Computed values

According to r2SCAN+rVV10 with HSE06 band edges, Te in R-3 has a p-type pinning energy E_pin(p) − E_VBM of -0.16 eV and an n-type pinning energy below the conduction band minimum of 0.28 eV.
According to r²SCAN, LaIrAsF in P4/nmm has a R at λ = 450 nm of 44 %, a R at λ = 550 nm of 44 %, a R at λ = 633 nm of 45 % and a R at λ = 650 nm of 44 %.
At the PET-OMat-S (machine-learned potential) level, Ca2CuO3 in Immm (-2% uniaxial strain along [100]) shows a lowest zone-center optical phonon frequency (negative if imaginary) of 155.9 cm^-1.
According to r2SCAN+rVV10, ZnSeO3 in Pnma has a calculated band-gap energy of 4.18 eV.
According to r2SCAN with HSE06 band edges, the Tm_{Li} defect in cubic Li3AlN2 in Ia-3 (optimal growth conditions for forming the defect) (remark: further charges may be stable) has a formation energy with the Fermi level at midgap of 2.73 eV.
According to PET-MAD-S 1.6 (machine-learned potential), tetragonal Ag2RaSiS4 in I-42m has an incompressibility of 49 GPa.
At the r2SCAN+rVV10 level, KAgCl4 in C2/c shows an average atomic basin volume of potassium from Bader analysis of 21.2 Å^3, an average atomic basin volume of silver from Bader analysis of 17.5 Å^3 and an average atomic basin volume of chlorine from Bader analysis of 29.6 Å^3.
At the r²SCAN level, orthorhombic SrAu2AlSn in Imm2 shows a DOS within ~0.2 eV of EF of 0.455 states/eV per atom.
At the r²SCAN level, hexagonal La2PtAl3 in P63/mmc shows a R at λ = 450 nm of 58 %, a R at λ = 550 nm of 59 %, a R at λ = 633 nm of 56 % and a R at λ = 650 nm of 56 %.
According to r²SCAN, monoclinic Ca3Ni4Al2 in C2/m has a bulk resistivity times mean free path along the axis where the product is largest of 37.2 ×10⁻¹⁶ Ω m².
According to r2SCAN+U, rhombohedral Cs2MgMnF6 in R3m has a formation energy relative to the convex hull of 0.0 meV per atom and a mass per unit volume of 4.59 g/cm3.
At the r²SCAN level, a (100) slab of orthorhombic Mn5Ga2Si in Cmcm shows a surface energy σ of 1.63 J/m^2.